Calculated properties

Crystal; Symmetry; Case; Theory; Remark; Result
orthorhombic CuAuIn2S4; Fmm2; indium on the copper site (In_Cu), in the growth limit that most favours this defect; r²SCAN with HSE06 band edges; further charges may be stable; "charge-state +2 formation energy (EF at the VB maximum) -1.09 eV; charge-state +1 formation energy (EF at the VB maximum) 0.56 eV; charge-state 0 formation energy (EF at the VB maximum) 2.26 eV"
cubic CaPb3; Pm-3m; -; DFT (r2SCAN); -; "volume-normalised absorption cross-section of a small spherical particle in water over 400–700 nm 11 μm²/μm³; volume-normalised absorption cross-section of a small spherical particle in water over 700–1350 nm 1.6 μm²/μm³"
tetragonal CdNbPt2; P4/mmm; -; r²SCAN-L; doubtful; mean Fermi speed 6.005 10⁵ m/s
FrCoPO4; Pna21; -; r²SCAN+U; -; "mean Fr Bader volume 40.1 Å3; mean Co Bader volume 11.6 Å3; mean P Bader volume 2.8 Å3; mean O Bader volume 16.7 Å3"
Li3TlTiS4; P-43m; Al on Ti's site; hybrid DFT (HSE06); -; "(-1/+1) transition level above the valence band 1.09 eV; (-1/+1) transition level below the conduction band 2.52 eV"
U4Te3O4; I4/mmm; +3% uniaxial strain along [001]; DFT (PBEsol); doubtful; "mean density of states in a window of roughly ±0.4 eV centred on EF 1.772 states/eV per atom; spin polarisation of the electronic states near the Fermi level 93.56 %"
orthorhombic SnGe3Si6; Imm2; biaxially strained by +3% in the (100) plane; Hartree-Fock; doubtful; calculated Eg (direct) 5.864 eV
tetragonal ZrNbMn2; P4/mmm; -; r²SCAN with spin–orbit coupling; -; "Nb orbital moment for magnetization along the c axis -0.025 μ_B; Nb orbital magnetic moment (spin quantization axis along a) -0.026 μ_B"
trigonal Ba3Fe2AlO9; P-3m1; -; r²SCAN+U; -; "shortest Al–O bond length 1.96 Å; shortest Fe–O bond length 1.97 Å; shortest Ba–O bond length 2.79 Å"
Ta4Ir2N; Fd-3m; -; DFT (r2SCAN); -; "reflectance trough wavelength 400 nm; reflectivity at the bottom of the spectral dip 42 %"
monoclinic Ag2CmO4; C2/c; -; hybrid DFT (HSE06); -; "calculated minimum direct energy gap 1.44 eV; calculated E_gap with SO coupling 1.22 eV"
cubic Ti2MoAu; Fm-3m; -; EAM (force field); without LO-TO splitting; highest Γ-point phonon frequency 210 1/cm
triclinic BaGa2SiS6; P1; CB electrons; HSE06 with spin–orbit coupling; -; "highest power factor normalised by the relaxation time at 300 K 7.0 ×10¹⁰ W/(m K² s); highest power factor normalised by the relaxation time at 600 K 21 ×10¹⁰ W/(m K² s); highest power factor normalised by the relaxation time at 900 K 36 ×10¹⁰ W/(m K² s)"
orthorhombic HgBeS2; Pna2_1; sulfur vacancy (V_S), site 4a: 0.11 0.16 0.6; r²SCAN with HSE06 band edges; further charges may be stable; "(0/+2) transition level above the valence band 1.07 eV; (0/+2) transition level below the conduction band 1.51 eV; (-2/0) transition level above the valence band 2.46 eV; (-2/0) transition level below the conduction band 0.12 eV"
BiInMn2O6; R3; Mg substituting for Mn (site 1 of 2), 1 in 8; TM; doubtful: it includes the strain energy of another functional's geometry; energy of substitution -2.31 eV
amorphous Si89P11 oxide; -; -; DFT (r2SCAN); a learned potential made the glass; static dielectric constant ε0 4.091